Formula; Space group; Functional; G-modulus [GPa]; Modulus of elasticity in tension [GPa]
NaHSe; Ama2; DFT (r2SCAN); 5.6; 15